Calculated properties

According to r2SCAN, quasi-harmonic to first order, at constant pressure, with the electrons' part, if any, cubic HfTiCoCu in #216 has a constant-pressure heat capacity Cp at 300 K computed with the r2SCAN functional of 97.2 J/(mol K).
According to r2SCAN, quasi-harmonic to first order, at constant pressure, with the electrons' part, if any, Mg5Zn3O8 in P4/mmm has a constant-pressure heat capacity Cp at 300 K computed with the r2SCAN functional of 320 J/(mol K).
At the r2SCAN, quasi-harmonic to first order, at constant pressure, with the electrons' part, if any level, TaSi2 in Fddd shows a constant-pressure heat capacity Cp at 300 K computed with the r2SCAN functional of 66.0 J/(mol K). Measurements on TaSi2 (P6222) find a heat capacity of 65.34 J/(mol K) (298.15 K).
At the r2SCAN, quasi-harmonic to first order, at constant pressure, with the electrons' part, if any level, hexagonal Cr₂GaC in #194 shows a constant-pressure heat capacity Cp at 300 K computed with the r2SCAN functional of 82.4 J/(mol K).
According to r2SCAN, quasi-harmonic to first order, at constant pressure, with the electrons' part, if any, Cs2Li2GeO4 in P-1 has a constant-pressure heat capacity Cp at 300 K computed with the r2SCAN functional of 181.8 J/(mol K).
At the r2SCAN+rVV10, quasi-harmonic to first order, at constant pressure, with the electrons' part, if any level, rhombohedral P shows a constant-pressure heat capacity Cp at 300 K computed with the r2SCAN functional of 22.0 J/(mol K). In experiments on P (white, I-43m), the heat capacity is 23.1 J/(mol K) (298 K).
At the r2SCAN, quasi-harmonic to first order, at constant pressure, with the electrons' part, if any level, Ruddlesden-Popper Ba₂SnO₄ shows a constant-pressure heat capacity Cp at 300 K computed with the r2SCAN functional of 151.2 J/(mol K).
According to r2SCAN+rVV10, quasi-harmonic to first order, at constant pressure, with the electrons' part, if any, orthorhombic Dy₃SnSe₂ in #71 has a constant-pressure heat capacity Cp at 300 K computed with the r2SCAN functional of 148.2 J/(mol K).